DFT results

compound  symmetry  case  functional  result
Ca4TiN4  P-1  Al on Ti's site, in the growth that favours it most  r2SCAN with HSE06 band edges  formation energy with Fermi level in mid gap 0.57 eV
monoclinic Zr3O3N2  No. 8  CB electrons  r2SCAN + SOC  Seebeck coefficient at 900 K (doping 1e+18 per cm³) -689 μV/K; Seebeck coefficient at 900 K (doping 1e+19 per cm³) -491 μV/K; Seebeck coefficient at 900 K (doping 1e+20 per cm³) -294 μV/K; Seebeck coefficient at 900 K (doping 1e+21 per cm³) -107 μV/K